{"compound": "Pb2SeTe", "space_group": "#164", "method": "MACE-MPA-0 (machine-learned potential)", "volume of the unit cell [Å³]": 327.0, "number of formula units Z": 2}
{"compound": "rhombohedral GaF3", "method": "HSE06 hybrid DFT", "unit cell volume (hexagonal axes, Z = 6) [Å³]": 293.0}
{"compound": "SiF4", "space_group": "#15", "method": "HSE06+D3", "remark": "doubtful: two programs disagree under rev-vdW-DF2", "volume of the conventional unit cell (20 atoms) [Å³]": 302.6}
{"compound": "LaCuO2", "space_group": "#194", "method": "OFR2", "unit-cell volume [Å³]": 141.8, "number of atoms in the cell": 8}